## MnYCsCl<sub>6</sub> [P312]
HSE06 results
volume per atom: 34.7 Å³ per atom

## Ga<sub>2</sub>Ag<sub>5</sub>Mg [I4/mmm]
r2SCAN results
Im ε<sub>inter</sub> at ħω = 0.5 eV: 65
Im ε<sub>inter</sub> at ħω = 0.75 eV: 41
Im ε<sub>inter</sub> at ħω = 1 eV: 36
Im ε<sub>inter</sub> at ħω = 1.25 eV: 27
Im ε<sub>inter</sub> at ħω = 1.5 eV: 14
Im ε<sub>inter</sub> at ħω = 2 eV: 5.8

## NiZnMg<sub>30</sub>O<sub>32</sub> [P4/mmm]
r2SCAN+U results
V<sub>zz</sub> at the Zn nucleus: -0.044 ×10²¹ V/m²
(V<sub>xx</sub> − V<sub>yy</sub>)/V<sub>zz</sub> at the Zn site: 0.00
absolute value of the nuclear quadrupole coupling constant of zinc: 0.129 MHz
highest pure quadrupole resonance frequency of zinc: 0.039 MHz
V<sub>zz</sub> at the Ni nucleus: 0.104 ×10²¹ V/m²
(V<sub>xx</sub> − V<sub>yy</sub>)/V<sub>zz</sub> at the Ni site: 0.00

## Al<sub>2</sub>B<sub>3</sub>P<sub>5</sub> [Imm2]
r2SCAN results
transverse elastic wave velocity in the polycrystal: 5.945 km/s
Debye temperature Θ<sub>D</sub> from the average sound velocity: 795.5 K

## Au<sub>2</sub>BaAsSe<sub>4</sub> [I222]
r2SCAN+rVV10 results
D(E<sub>F</sub>): 0.43 per eV per atom

## Sr2ZnPbTe4 [No. 10]
HISS+SOC results
calculated min. direct gap: 1.468 eV

## IrCr<sub>2</sub>C [P6<sub>3</sub>/mmc]
r2SCAN results
D(E<sub>F</sub>): 0.66 per eV per atom

## KIn<sub>3</sub>Cr<sub>2</sub>O<sub>14</sub>H<sub>6</sub> [R-3m], (01-12) slab, top layer O, then 2 O, O and Cr, from the bulk band edges
r2SCAN results
surface IP: 8.01 eV